DFT results

[r²SCAN] AgCrSnSe3 [Cmcm]: T_ord (mean field) = 163 K, spin wave (SW) bandwidth WSW = 52 meV
[r²SCAN] AgCrP2S6 [P2/c]: T_ord (mean field) = 191 K, Curie–Weiss temperature = -148 K, spin wave (SW) bandwidth WSW = 38 meV, highest magnon speed = 17 km s⁻¹
[r²SCAN] VRh2Au2 [I4/mmm]: T_ord (mean field) = 318 K, Curie–Weiss temperature = 318 K
[r²SCAN] Zr6RuCl15 [Im-3m]: T_ord (mean field) = 31 K, Curie–Weiss temperature = 29 K
[r²SCAN] K2MnH5 [P4/mmm]: T_ord (mean field) = 396 K, Curie–Weiss temperature = -284 K, spin wave (SW) bandwidth WSW = 63 meV, highest magnon speed = 37 km s⁻¹, smallest spin wave velocity = 3.0 km s⁻¹
[r²SCAN] MnAlGe [Pnma]: T_ord (mean field) = 1180 K, spin wave (SW) bandwidth WSW = 482 meV, highest magnon speed = 70 km s⁻¹